According to r2SCAN+rVV10 with HSE06 band edges, the Pbam Pb3O4(110)/P63/mmc MoSe2(0001) interface has a valence band lineup (film measured from the substrate) of -0.17 eV and a conduction band lineup (film measured from the substrate) of 0.17 eV.

According to DFT (r2SCAN), Ti2Fe3Co4Si3 in P-3m1 has a bulk modulus B_0 of 229 GPa.

At the DFT (r2SCAN) level, Tb3Pd7P4 in C2/m shows a worst-axis resistivity scaling figure of merit ρ_0 × λ of 37.0 ×10⁻¹⁶ Ω m².

At the DFT (r2SCAN) level, the vacancy–titanium complex (V_Si–Ti_Si) in 4H-SiC (remark: Ti_Si–v_Si(0) can rearrange into a lower defect; Ti_Si–v_Si(-1) can rearrange into a lower defect; Ti_Si–v_Si can rearrange into a lower defect) shows a transition level ε(-1/0) measured from the VBM of 0.70 eV.

At the DFT (PBEsol) level, YLaAgCu in F-43m shows a softest optical mode frequency at q = 0 (negative if unstable) of 60.50 cm⁻¹.

According to hybrid DFT (HSE06), Sb4Te3Se3 in Cm has a calculated energy gap of 0.3 eV. In the lab, Sb2Se1.5Te1.5 (alloy) shows an optical gap of 0.09 eV (optical properties).

At the DFT (r2SCAN) level, LiCrS2(0001) surface in P63mc (alternative termination) (remark: may be polar) shows a surface energy of 1.4 J/m^2.

According to r2SCAN+rVV10, RbMnBi in P4/nmm has an electron mass m* in the basal (ab) plane of 0.14 m_e and a m_e*[001] of 0.18 m_e.

At the r2SCAN+rVV10 level, CuScTeS in P3m1 shows a volume per atom of 22 A^3/atom.

According to HSE06+SOC, the Zn0.8125Hg0.1875Se–GaP0.375As0.625 heterointerface, coherently strained to (110)-oriented GaAs (remark: this method failed a lab check: barrier for electrons) has a conduction band lineup (second layer measured from the first layer) of 0.375 eV.

According to hybrid DFT (HSE06), K2SeS2 in Cmc21 has a calculated energy gap of 2.0 eV.

According to PBE0, the yttrium–yttrium complex (Y_Ca–Y_Ca) in CaF2 in Fm-3m (remark: the host may rearrange around Y_Ca–Y_Ca(0); the host may rearrange around Y_Ca–Y_Ca(-1)) has a transition level ε(-1/0) measured from the VBM of 9.12 eV.

According to r2SCAN+rVV10, Rb2Y2SnS6 in C2/m has an effective mass of electrons of 0.74 m_e.

At the r2SCAN+SOC level, mobile electrons in double half-Heusler Ti2Ni2InSb (remark: The undoped crystal's own electrons and holes change the coefficient by 10 μV/K or more up to 10¹⁹ per cm³ at 600 K and up to 10²⁰ at 900 K, and the second set's often at heavier doping and lower temperature too. Those values hang on the gap, and on giving electrons and holes the same relaxation time. HSE06 gives these bands a gap of 0.60 eV) shows a (PF/τ)_max (300 K) of 15 ×10¹⁰ W/(m K² s), a (PF/τ)_max (600 K) of 36 ×10¹⁰ W/(m K² s) and a (PF/τ)_max (900 K) of 56 ×10¹⁰ W/(m K² s).

According to r2SCAN+rVV10, Ag3CuIn4Te8(110) surface in P-4 (outermost layer Te, subsurface Ag2In2Te2, from the bulk band edges) has a surface IP of 5.1 eV.

At the hybrid DFT (HSE06) level, Co3V2O8 in Cmc21 shows a calculated energy gap of 3.3 eV.